Simulation summary

## Hf3WO8 in Cmmm
PBE results
cell volume V (24 atoms): 301.1 Å³
volume per atom: 12.55 Å³

## GdTa3C4 in R-3m
r2SCAN results
cell volume V (hexagonal axes): 292.1 Å³
number of atoms in the cell: 24

## Pb2Cr in P6_422
PET-OMat-S (machine-learned potential) results
cell volume V (9 atoms): 236.9 Å³
volume per atom: 26.32 Å³

## Ge2SiN4 in Pm
r2SCAN results
conventional cell volume (Z = 2): 163.1 Å³
volume per atom: 11.65 Å³

## niobium phosphide in P-6m2
AM05 results
cell volume (2 atoms): 30.99 Å³
volume per atom: 15.50 Å³

## HgSr2F6 in P-62m
r2SCAN+rVV10 results
unit-cell volume (Z = 1): 123.0 Å³

## SrFe2O7B2 in R-3
r2SCAN+U results
unit cell volume (hexagonal axes): 546.5 Å³
number of formula units Z: 3

## orthorhombic SiS2 in Ibam
rev-vdW-DF2 results
remark: doubtful: it relaxed to a cell whose proportions differ from the given one's by over 8%
unit-cell volume: 288.7 Å³
number of formula units Z: 4
volume per atom: 24.06 Å³

## ZnSrNCl in Cm
vdW-DF-cx results
unit cell volume: 140.8 Å³
number of formula units Z: 2
volume per atom: 17.61 Å³

## C6H8N10 in P2_1/c
r2SCAN+rVV10 results
unit-cell volume (48 atoms): 451.2 Å³

## Cu2CdSiSTe2Se in Cm
PBEsol results
unit cell volume (16 atoms): 377.3 Å³

## CaRbCO3F in P-6m2
SevenNet-0+D3(BJ) (machine-learned potential) results
cell volume (Z = 1): 106.6 Å³

## TiOsIrAl in F-43m
r2SCAN results
unit-cell volume (Z = 4): 224.9 Å³

## HfTiSi2O8 in I-4m2
SevenNet-0+D3(BJ) (machine-learned potential) results
volume of the unit cell: 248.8 Å³
number of formula units Z: 2

## GaAlIn2Sb4 in Cm
PBEsol results
cell volume V: 505.6 Å³
number of formula units Z: 2

## PdNiZrSi2 in I-4m2
AM05 results
cell volume (10 atoms): 144.8 Å³
volume per atom: 14.48 Å³

## TiLiKSiO5 in P4/nmm
r2SCAN results
conventional cell volume (Z = 4): 432.7 Å³

## Ta4Hf4Se3S in I4mm
rVV10 results
unit cell volume: 486.0 Å³
number of formula units Z: 2

## NiWNb2Mo4 in P4/mmm
PET-MAD-S 1.6 (machine-learned potential) results
unit cell volume (8 atoms): 125.3 Å³
volume per atom: 15.67 Å³

## InAuSe2 in P3m1
PBEsol results
conventional cell volume (Z = 1): 110.3 Å³

## cubic Laves phase Ni2Hf
SevenNet-0 (machine-learned potential) results
cell volume: 330.3 Å³
number of atoms in the cell: 24

## AuAg2Cs3Cl6 in C2/m
HSE06 results
unit cell volume (Z = 2): 1204 Å³
volume per atom: 50.18 Å³

## AlRu2Ge in Fm-3m
r2SCAN results
unit cell volume (16 atoms): 212.3 Å³

## TaNiAs in P63/mmc
PBEsol results
volume of the conventional unit cell (6 atoms): 85.50 Å³
volume per atom: 14.25 Å³